Formula; Symmetry; System; Functional; Remark; Result
Cu2ZnSiTe2Se2; No. 42; holes; r2SCAN + spin-orbit coupling; The undoped crystal's own electrons and holes change the coefficient by 10 μV/K or more up to 10¹⁹ per cm³ at 600 K and up to 10¹⁹ at 900 K, and the second set's often at heavier doping and lower temperature too. Those values, of which some even have their sign reversed, hang on the gap, and on giving electrons and holes the same relaxation time. r2SCAN usually makes a gap too narrow. HSE06 gives these bands a gap of 0.85 eV; highest power factor normalised by the relaxation time at 300 K with a Seebeck coefficient of magnitude no less than 100 microvolts per K 7.7 ×10¹⁰ W/(m K² s)
YScGe2O7; No. 5; electrons; HSE06 + spin-orbit coupling; -; "largest ratio of power factor to scattering time at 300 K 2.9 ×10¹⁰ W/(m K² s); largest ratio of power factor to scattering time at 600 K 7.7 ×10¹⁰ W/(m K² s); largest ratio of power factor to scattering time at 900 K 14 ×10¹⁰ W/(m K² s)"
MgSn(SO4)2; No. 12; holes; HSE06 + spin-orbit coupling; -; "largest ratio of power factor to scattering time at 300 K 12 ×10¹⁰ W/(m K² s); largest ratio of power factor to scattering time at 600 K 23 ×10¹⁰ W/(m K² s); largest ratio of power factor to scattering time at 900 K 28 ×10¹⁰ W/(m K² s)"
Cu2ZnSiTe2S2; C2; holes; HSE06 + spin-orbit coupling; -; highest power factor normalised by the relaxation time at 300 K with a Seebeck coefficient of magnitude no less than 100 microvolts per K 10 ×10¹⁰ W/(m K² s)
La2Zr2O5Se2; No. 139; holes; r2SCAN + spin-orbit coupling; -; highest power factor normalised by the relaxation time at 900 K with a Seebeck coefficient of magnitude no less than 100 microvolts per K 16 ×10¹⁰ W/(m K² s)
ZnCrO4; Cmcm; holes; r2SCAN + spin-orbit coupling; -; "largest ratio of power factor to scattering time at 300 K 8.2 ×10¹⁰ W/(m K² s); largest ratio of power factor to scattering time at 600 K 25 ×10¹⁰ W/(m K² s); largest ratio of power factor to scattering time at 900 K 38 ×10¹⁰ W/(m K² s)"
CuInTiS4; Imma; electrons; r2SCAN + spin-orbit coupling; The undoped crystal's own electrons and holes change the coefficient by 10 μV/K or more up to 10¹⁹ per cm³ at 300 K, up to 10²⁰ at 600 K and up to 10²⁰ at 900 K, and the second set's often at heavier doping and lower temperature too. Those values, of which some even have their sign reversed, hang on the gap, and on giving electrons and holes the same relaxation time. r2SCAN can close a real gap. HSE06 gives these bands a gap of 0.58 eV; "largest ratio of power factor to scattering time at 300 K 5.3 ×10¹⁰ W/(m K² s); largest ratio of power factor to scattering time at 600 K 13 ×10¹⁰ W/(m K² s); largest ratio of power factor to scattering time at 900 K 18 ×10¹⁰ W/(m K² s)"
RbSn2Br5; I4/mcm; electrons; HSE06 + spin-orbit coupling; -; highest power factor normalised by the relaxation time at 600 K with a Seebeck coefficient of magnitude no less than 100 microvolts per K 14 ×10¹⁰ W/(m K² s)
ScSbTe3; No. 62; holes; r2SCAN + spin-orbit coupling; The undoped crystal's own electrons and holes change the coefficient by 10 μV/K or more up to 10¹⁸ per cm³ at 600 K and up to 10¹⁹ at 900 K, and the second set's often at heavier doping and lower temperature too. Those values hang on the gap, and on giving electrons and holes the same relaxation time. r2SCAN usually makes a gap too narrow. HSE06 gives these bands a gap of 0.95 eV; "largest ratio of power factor to scattering time at 300 K 6.5 ×10¹⁰ W/(m K² s); largest ratio of power factor to scattering time at 600 K 13 ×10¹⁰ W/(m K² s); largest ratio of power factor to scattering time at 900 K 19 ×10¹⁰ W/(m K² s)"
ordered Cs2K0.5Li0.5GaF6; No. 166; holes; HSE06 + spin-orbit coupling; The holes are so heavy that they may hop rather than move in bands, which the calculation assumes; "largest ratio of power factor to scattering time at 300 K 3.2 ×10¹⁰ W/(m K² s); largest ratio of power factor to scattering time at 600 K 3.0 ×10¹⁰ W/(m K² s); largest ratio of power factor to scattering time at 900 K 2.8 ×10¹⁰ W/(m K² s)"
1T-titanium disulfide; No. 164; electrons; HSE06 + spin-orbit coupling; -; "largest ratio of power factor to scattering time at 300 K 18 ×10¹⁰ W/(m K² s); largest ratio of power factor to scattering time at 600 K 60 ×10¹⁰ W/(m K² s); largest ratio of power factor to scattering time at 900 K 100 ×10¹⁰ W/(m K² s)"
Sc2O2Te; No. 139; holes; r2SCAN + spin-orbit coupling; The undoped crystal's own electrons and holes change the coefficient by 10 μV/K or more up to 10¹⁹ per cm³ at 600 K and up to 10²⁰ at 900 K, and the second set's often at heavier doping and lower temperature too. Those values hang on the gap, and on giving electrons and holes the same relaxation time. r2SCAN usually makes a gap too narrow. HSE06 gives these bands a gap of 0.55 eV; "largest ratio of power factor to scattering time at 300 K 33 ×10¹⁰ W/(m K² s); largest ratio of power factor to scattering time at 600 K 66 ×10¹⁰ W/(m K² s); largest ratio of power factor to scattering time at 900 K 100 ×10¹⁰ W/(m K² s)"
silver dichromate; No. 2; electrons; r2SCAN + spin-orbit coupling; "The undoped crystal's own electrons and holes change the coefficient by 10 μV/K or more up to 10¹⁸ per cm³ at 900 K, and the second set's often at heavier doping and lower temperature too. Those values hang on the gap, and on giving electrons and holes the same relaxation time. r2SCAN usually makes a gap too narrow. HSE06 gives these bands a gap of 2.42 eV; The electrons are so heavy that they may hop rather than move in bands, which the calculation assumes"; "largest ratio of power factor to scattering time at 300 K 11 ×10¹⁰ W/(m K² s); largest ratio of power factor to scattering time at 600 K 14 ×10¹⁰ W/(m K² s); largest ratio of power factor to scattering time at 900 K 14 ×10¹⁰ W/(m K² s)"
ordered AgInSe0.5S1.5; No. 5; electrons; r2SCAN + spin-orbit coupling; The undoped crystal's own electrons and holes change the coefficient by 10 μV/K or more up to 10¹⁸ per cm³ at 900 K, and the second set's often at heavier doping and lower temperature too. Those values hang on the gap, and on giving electrons and holes the same relaxation time. r2SCAN usually makes a gap too narrow. HSE06 gives these bands a gap of 1.36 eV; "largest ratio of power factor to scattering time at 300 K 1.3 ×10¹⁰ W/(m K² s); largest ratio of power factor to scattering time at 600 K 3.7 ×10¹⁰ W/(m K² s); largest ratio of power factor to scattering time at 900 K 6.7 ×10¹⁰ W/(m K² s)"
ErAgPb; No. 189; electrons; r2SCAN + spin-orbit coupling; The undoped crystal's own electrons and holes change the coefficient by 10 μV/K or more up to 10²⁰ per cm³ at 300 K, up to 10²¹ at 600 K and up to 10²¹ at 900 K, and the second set's often at heavier doping and lower temperature too. Those values hang on the overlap, and on giving electrons and holes the same relaxation time. r2SCAN can close a real gap. In the DFT code and without spin-orbit coupling, HSE06 gives these bands no gap; "largest ratio of power factor to scattering time at 300 K 0.89 ×10¹⁰ W/(m K² s); largest ratio of power factor to scattering time at 600 K 2.3 ×10¹⁰ W/(m K² s); largest ratio of power factor to scattering time at 900 K 3.9 ×10¹⁰ W/(m K² s)"
barium metaniobate; No. 55; electrons; HSE06 + spin-orbit coupling; -; "largest ratio of power factor to scattering time at 300 K 8.6 ×10¹⁰ W/(m K² s); largest ratio of power factor to scattering time at 600 K 26 ×10¹⁰ W/(m K² s); largest ratio of power factor to scattering time at 900 K 43 ×10¹⁰ W/(m K² s)"